Calculated properties

At the r2SCAN+rVV10 level, GdIn16CrAs6Se36 [P1] shows a V/N of 27.1 Å3/atom.
According to r2SCAN+rVV10, K2TaBr6 [P21/c] has an E above hull of 2 meV atom⁻¹, a cohesive energy (E_coh) of 3.59 eV/atom, a mass density of 4.37 g/cc and a formation energy per atom including spin-orbit coupling of -1.470 eV/atom.